| Compound | Space group | Method | High-energy cut-off of the phonon spectrum [meV] |
|---|---|---|---|
| Ti7TaC8 | Fm-3m | r2SCAN | 98 |
| ScTi2N3 | Immm | r2SCAN | 81 |
| Y2BiSb | R-3m | r2SCAN | 22 |
| epsilon-Ag3Sn | - | r2SCAN | 19 |
| SrPtIn2 | Cmcm | r2SCAN | 20 |
| YNi4B | P6/mmm | r2SCAN | 78 |
| La2NiGa10 | I4/mmm | r2SCAN | 32 |
| ZrAuGa | P-6m2 | r2SCAN | 30 |
| ScZrAl4 | F-43m | r2SCAN | 60 |
| L1₀-ordered AgAu | - | r2SCAN | 20 |
| C15b MgCu4Sn | - | PBEsol + SOC | 39 |
| ScHfB4 | P6/mmm | PBEsol + SOC | 100 |